Task: estimate the DFT (r2SCAN) result for Ca2SrBaSi2O8 (No. 147).
Answer: enthalpy of formation -3.2 eV per atom

Experiment gives NaB3O5 (P21/c) a formation enthalpy of -2299.1 kJ/mol (monoclinic, 298 K).
Task: estimate the PET-OMATPES (a learned potential that was trained on r²SCAN), at its own relaxed structure and not DFT's result for sodium triborate (NaB3O5) (No. 14).
Answer: enthalpy of formation -2.5 eV per atom